DFT results

Calculations on hole-type charge carriers in zincblende ZnS (space group F4̄3m, cubic) with PBEsol on HSE06 bands+SOC (remark: The power factor isn't converged with the carriers' mesh of wavevectors) yield a μ_drift (300 K) of 48 cm² V⁻¹ s⁻¹, a density-of-states-weighted mobility at 300 K of 85 cm² V⁻¹ s⁻¹, a carrier diffusion coefficient at 300 K of 1.2 cm²/s, a τm(300 K) of 24 fs, an acoustic-mode share of the electrical resistance to the nearest 5 per cent of 10 and a conductivity effective mass m*c at T = 300 K of 0.88 mₑ.

Calculations on electrons in alpha-GeSe (space group Pnma) with PBEsol on HSE06 bands+SOC (remark: Along at least one direction, the mobility isn't converged) yield a μ_drift (300 K) of 61 cm² V⁻¹ s⁻¹, a density-of-states-weighted mobility at 300 K of 43 cm² V⁻¹ s⁻¹, a carrier diffusion coefficient at 300 K of 1.6 cm²/s, a τm(300 K) of 19 fs, a conductivity effective mass m*c at T = 300 K of 0.55 mₑ and a DOS effective mass including valley degeneracy at 300 K of 0.80 mₑ.